Simulation summary

compound	symmetry	case	method	remark	result
(H3O)LiSO4	Pna21	electrons as charge carriers	HSE06+SOC	-	S (600 K, doping 1e+18 cm⁻³) -514 uV/K; S (600 K, doping 1e+19 cm⁻³) -318 uV/K; S (600 K, doping 1e+20 cm⁻³) -139 uV/K
TlScS2	P63/mmc	holes	r²SCAN+SOC	The undoped crystal's own electrons and holes change the coefficient by 10 μV/K or more up to 10¹⁸ per cm³ at 900 K, and the second set's often at heavier doping and lower temperature too. Those values hang on the gap, and on giving electrons and holes the same relaxation time. r2SCAN usually makes a gap too narrow. HSE06 gives these bands a gap of 1.27 eV	S (600 K, doping 1e+18 cm⁻³) 484 uV/K; S (600 K, doping 1e+19 cm⁻³) 288 uV/K; S (600 K, doping 1e+20 cm⁻³) 116 uV/K
cubic BaBiO3	Fm-3m	electrons	r²SCAN+SOC	The undoped crystal's own electrons and holes change the coefficient by 10 μV/K or more up to 10²⁰ per cm³ at 300 K, up to 10²⁰ at 600 K and up to 10²⁰ at 900 K, and the second set's often at heavier doping and lower temperature too. Those values, of which some even have their sign reversed, hang on the overlap, and on giving electrons and holes the same relaxation time. r2SCAN can close a real gap. HSE06 gives these bands a gap of 0.26 eV	S (600 K, doping 1e+18 cm⁻³) 1 uV/K; S (600 K, doping 1e+19 cm⁻³) -3 uV/K; S (600 K, doping 1e+20 cm⁻³) -39 uV/K; S (600 K, doping 1e+21 cm⁻³) -36 uV/K
corundum-type Ga2O3	-	electrons as charge carriers	HSE06+SOC	-	S (600 K, doping 1e+18 cm⁻³) -410 uV/K; S (600 K, doping 1e+19 cm⁻³) -219 uV/K; S (600 K, doping 1e+20 cm⁻³) -73 uV/K
Cs2RbYF6	Fm-3m	holes	HSE06+SOC	-	S (600 K, doping 1e+18 cm⁻³) 896 uV/K; S (600 K, doping 1e+19 cm⁻³) 698 uV/K; S (600 K, doping 1e+20 cm⁻³) 499 uV/K; S (600 K, doping 1e+21 cm⁻³) 302 uV/K
Sr(OH)Cl·4H2O	P-1	electrons as charge carriers	HSE06+SOC	-	S (600 K, doping 1e+18 cm⁻³) -497 uV/K; S (600 K, doping 1e+19 cm⁻³) -301 uV/K; S (600 K, doping 1e+20 cm⁻³) -126 uV/K
Ba2Cu2O5	Pna21	electrons as charge carriers	r²SCAN+SOC	The undoped crystal's own electrons and holes change the coefficient by 10 μV/K or more up to 10¹⁸ per cm³ at 900 K, and the second set's often at heavier doping and lower temperature too. Those values hang on the gap, and on giving electrons and holes the same relaxation time. r2SCAN usually makes a gap too narrow; The electrons are so heavy that they may hop rather than move in bands, which the calculation assumes	S (600 K, doping 1e+18 cm⁻³) -795 uV/K; S (600 K, doping 1e+19 cm⁻³) -597 uV/K; S (600 K, doping 1e+20 cm⁻³) -398 uV/K; S (600 K, doping 1e+21 cm⁻³) -199 uV/K
CdCl2-type CdBr2	-	electrons as charge carriers	r²SCAN+SOC	-	S (600 K, doping 1e+18 cm⁻³) -426 uV/K; S (600 K, doping 1e+19 cm⁻³) -234 uV/K; S (600 K, doping 1e+20 cm⁻³) -84 uV/K